Simulation summary

With r²SCAN, we obtain for Au7 Ca3 Ge2 Sn2 (space group Imm2, no. 44) a ρ of 10.57 g/cm^3, a signed distance to the hull of all other phases (positive above) of 11 meV per atom, a cohesive energy of 3.72 eV per atom and a DOS at the Fermi level of 0.34 per eV per atom.

With r²SCAN, we obtain for P4 Se8 Si1 (space group F4̄3m, no. 216) a ρ of 4.218 g/cm^3, a mean nearest-neighbor separation of 2.383 Å, a lattice constant a of 10.73 Å and an average nearest-neighbor distance at the 9-coordinate P site of 2.900 Å.

Calculations on F6 Fe1 Li1 (space group R3̄, no. 148) with HSE06 yield a ρ of 2.978 g/cm^3, a mean nearest-neighbor separation of 1.780 Å, a lattice constant a of 5.103 Å, a c of 13.11 Å and an average nearest-neighbor distance at the 6-coordinate Fe site of 1.740 Å.

With r2SCAN+rVV10, we obtain for Cu1 I1 In31 P31 (space group R3m, no. 160) (non-spin-polarized) a ρ of 4.78 g/cm^3 and a cohesive energy of 3.41 eV per atom.

Calculations on Ca3 P2 (space group P3̄m1, no. 164) with r²SCAN yield a ρ of 2.28 g/cm^3 and a cohesive energy of 3.92 eV per atom. In experiments on Ca3 P2 (trigonal, R3m), the density is 2.51 g/cm³.

With r²SCAN, we obtain for OsGe (space group P213) a ρ of 14.81 g/cm^3, a signed distance to the hull of all other phases (positive above) of 170 meV per atom and a cohesive energy of 5.88 eV per atom.

Calculations on Ba2 O6 Pb1 Ti1 (space group Fm3̄m, no. 225) with r²SCAN yield a ρ of 7.35 g/cm^3, a signed distance to the hull of all other phases (positive above) of 5 meV per atom and a cohesive energy of 5.52 eV per atom.

Calculations on C8H8BrNTe2 (space group P21) with rVV10 yield a ρ of 2.897 g/cm^3, a mean nearest-neighbor separation of 1.287 Å, a lattice constant a of 3.841 Å, a lattice parameter b of 9.928 Å, a c of 13.76 Å and an angle β between the conventional lattice vectors a and c of 97.97 °.